Simulation summary

| Formula | Space group | Theory | Result |
|---|---|---|---|
| hexagonal Sc2GeS | P63/mmc | HSE | unit cell volume 158.1 Å³; number of formula units Z 2 |
| monoclinic ruthenium iridium silicide (RuIrSi2) | P21 | r²SCAN | conventional cell volume (8 atoms) 105.6 Å³ |
| orthorhombic iron nickel boride (FeNiB2) | Amm2 | GGA-PBE | unit cell volume (8 atoms) 64.13 Å³ |
| cubic lead aluminum niobium oxide (Pb2AlNbO6) | Fm-3m | PET-OMat-S (machine-learned potential) | conventional cell volume (Z = 4) 499.7 Å³; volume per atom 12.49 Å³ |
| CsTaSe3 | P63/mmc | r2SCAN+rVV10 | unit cell volume (Z = 2) 296.8 Å³ |
| monoclinic Ga6PNAs3Sb | Cm | GGA-PBE | unit-cell volume 523.2 Å³; number of atoms in the cell 24 |
| orthorhombic intermetallic PtPdZn2 | Pmmm | PET-MAD-S 1.6 (machine-learned potential) | unit-cell volume (4 atoms) 56.18 Å³ |
| trigonal Ti2PbCN2 | P3m1 | GGA-PBEsol | unit-cell volume (Z = 1) 72.99 Å³; volume per atom 12.16 Å³ |